[PBE] HoNiAl4 [Cmcm, no. 63]: unit-cell volume = 412.1 Å³, number of formula units Z = 4
[r2SCAN+rVV10] K2Pb3I8 [C2/m, no. 12]: unit-cell volume = 1205 Å³, number of atoms in the cell = 26, volume per atom = 46.36 Å³
[r2SCAN] Nb4InC2Sb [P-6m2, no. 187]: unit-cell volume = 127.2 Å³, number of atoms in the cell = 8
[r2SCAN+rVV10] Ge5S4Te [R-3m, no. 166]: unit-cell volume (hexagonal axes) = 620.2 Å³, number of formula units Z = 3, volume per atom = 20.67 Å³